DFT results

Within HSE06 hybrid DFT, MgAgAs-type ErNiSb is found to have a unit cell volume (Z = 4) of 247.7 Å³. Within PET-OMat-S (machine-learned potential), TaWGe in P-62m is found to have a volume of the unit cell of 146.0 Å³ and a number of formula units Z of 3. MnFeB2 in Amm2 was studied in r2SCAN+rVV10, where its cell volume V equals 65.98 Å³ and its number of formula units Z equals 2. Within PET-OMat-S (machine-learned potential), AuMnSn in F-43m is found to have a volume of the unit cell (Z = 4) of 258.0 Å³ and a volume per atom of 21.50 Å³. TiO2 in P42/nmc was studied in GGA-PBE, where its unit cell volume (6 atoms) equals 61.29 Å³. Within r2SCAN meta-GGA, UNi₂Si₂ in I4/mmm, tetragonal is found to have a unit cell volume of 149.4 Å³ and a number of atoms in the cell of 10. Within rev-vdW-DF2, In₅BiTe₉ in Cm, monoclinic (remark: doubtful: this method may have relaxed the cell to another structure than the given one) is found to have a cell volume (30 atoms) of 947.6 Å³. Within MACE-MPA-0 (machine-learned potential), IrCoNiSi₆ in Imm2, orthorhombic is found to have a unit cell volume (18 atoms) of 251.2 Å³. Within SCAN, alpha-tin is found to have a cell volume V of 280.0 Å³ and a number of atoms in the cell of 8. Within r2SCAN meta-GGA, Cs2CaSiO4 in Pca21 is found to have a cell volume (64 atoms) of 1246 Å³. Within r2SCAN meta-GGA, lanthanum titanium oxynitride in P-3m1, trigonal is found to have a unit-cell volume of 184.7 Å³ and a number of atoms in the cell of 15. GeNb₂SiSb₂ in P-4m2, tetragonal was studied in r2SCAN-L, where its volume of the conventional unit cell equals 112.9 Å³ and its number of formula units Z equals 1.